Simulation summary

Compound  Space group  Method  Result
Zr2NbCo2  Immm  HSE06  conventional cell volume (Z = 2) 166.3 Å³
Ba2Ga2O5  C2/m  r²SCAN  conventional cell volume (Z = 2) 270.1 Å³; volume per atom 15.00 Å³
CdAuSb  P63mc  PBEsol  conventional cell volume (Z = 2) 138.6 Å³
FePdPt4Sb  P4/mmm  r²SCAN  conventional cell volume 116.3 Å³; number of formula units Z 1; volume per atom 16.61 Å³
Cu  R-3m  AM05  conventional cell volume (hexagonal axes, 9 atoms) 100.5 Å³
Sb2U  Pnma  MACE-MPA-0 (machine-learned potential)  conventional cell volume 323.4 Å³; number of formula units Z 4; volume per atom 26.95 Å³
Si2V  I4/mmm  PBEsol  conventional cell volume 75.13 Å³; number of formula units Z 2
FeCo4Ga3  P4/mmm  PET-OMat-S (machine-learned potential)  conventional cell volume 95.13 Å³; number of atoms in the cell 8
ThCr2Si2-type As2BaPd2  I4/mmm  r2SCAN+rVV10  conventional cell volume (Z = 2) 209.2 Å³
GeSi7  R3  PET-OMat-S (machine-learned potential)  conventional cell volume (hexagonal axes) 450.8 Å³; number of formula units Z 3
F2Fe2O3Rb2  C2/m  PBE+U  conventional cell volume 700.2 Å³; number of atoms in the cell 36
α-O9P2Zr2  -  r²SCAN  conventional cell volume 692.6 Å³; number of atoms in the cell 52
AgInMgS2Se  Cm  PBEsol  conventional cell volume (12 atoms) 294.5 Å³
Ba2SiO4  P21/m  HSE06  conventional cell volume 253.8 Å³; number of formula units Z 2; volume per atom 18.13 Å³
Ag5Ba2GdSe6  C2/m  PBE+U  conventional cell volume 739.2 Å³; number of formula units Z 2
Rb(H2SeO3)(HSeO3)  P212121  revPBE+D3  conventional cell volume 681.6 Å³; number of atoms in the cell 48; volume per atom 14.20 Å³
NiPd2Cu2  C2/m  r²SCAN  conventional cell volume (10 atoms) 128.1 Å³; volume per atom 12.81 Å³
Pt4Ru  I4/m  r²SCAN  conventional cell volume (Z = 2) 149.1 Å³
Zr3GeO8  I-42m  MS0  conventional cell volume (Z = 2) 264.5 Å³; volume per atom 11.02 Å³
RbGaAl2Br8  R-3  r2SCAN+rVV10  conventional cell volume (hexagonal axes, Z = 3) 1175 Å³
CdMn8Ta3  P3m1  PBEsol  conventional cell volume (12 atoms) 152.3 Å³; volume per atom 12.69 Å³
Ac4N2Te3  C2/m  r²SCAN  conventional cell volume 582.2 Å³; number of atoms in the cell 18
MgSe2Te3Zn4  I-4m2  PBEsol  conventional cell volume 528.4 Å³; number of formula units Z 2; volume per atom 26.42 Å³
Nb2V2CoNi  Amm2  r²SCAN  conventional cell volume (Z = 4) 332.6 Å³